We ran revTPSS on α-MnO<sub>4</sub>S and found that its unit cell volume (Z = 4) is 294.2 Å³.
When BCCa<sub>2</sub>N (Cm, #8) is calculated with r²SCAN+rVV10, the unit cell volume is 142.4 Å³ and the number of atoms in the cell is 10.
When ordered Mg<sub>0.4</sub>Zn<sub>0.6</sub>O (R3m, #160) is calculated with rigid-ion Morse (force field), the unit cell volume (hexagonal axes) is 355.0 Å³ and the number of atoms in the cell is 30.
When Be<sub>4</sub>OSe<sub>3</sub> (Amm2, #38) is calculated with r²SCAN+D3(BJ), the unit cell volume (16 atoms) is 234.3 Å³.